First-principles data

r²SCAN gives BaMg2Ge2 (I4/mmm) an rms group velocity of electrons at the Fermi energy of 4.63 10⁵ m/s.
r²SCAN predicts that Li6MgSn2 (Pnnm) has an rms group velocity of electrons at the Fermi energy of 6.87 10⁵ m/s, a plasma frequency ωp along a of 2.76 eV, a ħω_p,b of 2.44 eV and an intraband plasma frequency for c-axis polarisation of 3.20 eV.
r²SCAN predicts that Rh2P (Fm-3m) has an rms group velocity of electrons at the Fermi energy of 9.14 10⁵ m/s, a plasma frequency ωp along a of 6.88 eV, a ħω_p,b of 6.88 eV and an intraband plasma frequency for c-axis polarisation of 6.88 eV.
r²SCAN gives TlSe (Fm-3m) an rms group velocity of electrons at the Fermi energy of 8.43 10⁵ m/s, a plasma frequency ωp along a of 6.13 eV, a ħω_p,b of 6.13 eV and an intraband plasma frequency for c-axis polarisation of 6.13 eV.
r²SCAN gives MnCo5Ga2 (I4/mmm) an rms group velocity of electrons at the Fermi energy of 6.35 10⁵ m/s.
r²SCAN predicts that shandite-type Ni3Sn2S2 (R-3m) has an rms group velocity of electrons at the Fermi energy of 4.06 10⁵ m/s, a plasma frequency ωp along a of 3.65 eV, a ħω_p,b of 3.65 eV and an intraband plasma frequency for c-axis polarisation of 2.29 eV.